DFT results

formula & symmetry & theory & energy relative to the CsCl type structure [meV/atom] \\
\hline
NiAl & P213 & SevenNet-0 (machine-learned potential) & 25.79 \\